Calculated properties

At the r2SCAN level, Dy2AsO2 [I4/mmm] (on the lattice of Sc2AsO2) shows a net magnetic moment of 2.01 μB/atom.

At the r2SCAN level, NiFeP [Pnma] shows a net magnetic moment of 0.00 μB/atom.

According to r2SCAN, NpPd2Si2 [I4/mmm] (+1.2% biaxial strain in the (110) plane) (remark: not the ground state) has a net magnetic moment of 0.81 μB/atom.

According to OFR2, Pd7Rh2 [Fmmm] (remark: doubtful) has a net magnetic moment of 0.43 μB/atom.

According to r2SCAN, Ag7SrF12 [Cm] has a net magnetic moment of 0.00 μB/atom.

At the r2SCAN level, Pd2Rh [I4/mmm] shows a net magnetic moment of 0.75 μB/atom.

At the r2SCAN level, PuAc2Cs2O6 [C2/m] shows a net magnetic moment of 0.36 μB/atom.

At the HSEsol level, In2Sr2Ba3Se6 [R-3m] shows a net magnetic moment of 0.00 μB/atom.

According to r2SCAN+rVV10, C6H4CuN2O10 [C2/c] has a net magnetic moment of 0.04 μB/atom.

According to r2SCAN, NiNbSi2 [P4/nmm] has a net magnetic moment of 0.00 μB/atom.

At the r2SCAN level, HfMgN2 [P3m1] shows a net magnetic moment of 0.00 μB/atom.

According to r2SCAN+rVV10, PuHBr2 [R3m] has a net magnetic moment of 0.00 μB/atom.